| Crystal | Space group | System | Theory | Remark | Result |
|---|---|---|---|---|---|
| CaLa₂Y₂ | R-3m, rhombohedral | - | r²SCAN | - | mean net atomic charge of Ca from Bader analysis 0.76 e; mean net atomic charge of La from Bader analysis -0.49 e; mean net atomic charge of Y from Bader analysis 0.13 e |
| M-type LuTaO₄ | C2/c, monoclinic | Lu_Ta defect | r2SCAN with HSE06 band edges | further charges may be stable | (−/2−) thermodynamic transition level above the valence band edge 1.58 eV; (−/2−) thermodynamic transition level below the conduction band edge 4.14 eV |
| MgCdTe2 | Pmc21 | Te vacancy, site 2a at 0 0.16 0.63 | r2SCAN+rVV10 with HSE06 band edges | further charges may be stable | zero-phonon line for hole capture in charge state +1 1.40 eV; mean phonon energy ħω for hole capture at q = +1 12 meV; classical barrier height E_b for nonradiative h⁺ capture at q = +1 0.03 eV |
| Y₂Rh₃Ga₅ | Ibam, orthorhombic | - | r²SCAN | - | ρλ along the worst axis 35.6 ×10⁻¹⁶ Ω m² |
| MgVO₃ | Cmcm, orthorhombic | - | HSE | - | phonon mean free path at 50% cumulative lattice thermal conductivity at 300 K (BTE, HSE06) 80.3 nm; HSE06-BTE ratio of four-phonon to total scattering for heat-conducting modes at T = 300 K 19.8 % |
| Pd₂TiSn | P4/mmm, tetragonal | - | r²SCAN | - | cell volume per atom 17 Å³/atom |
| Y₆GaAs₂ | - | thin (10-10)-oriented layer, thickness: approx. 14 Å, indexing: ordered cell, substitution: Sc for outermost Y | GGA-PBEsol | - | density of electronic states g(E) within roughly 0.2 eV on either side of the Fermi level 1.288 states/eV per atom |
| PrAu₂In₄(010) | Pnma, orthorhombic | - | r²SCAN | - | surface energy 0.8 J/m² |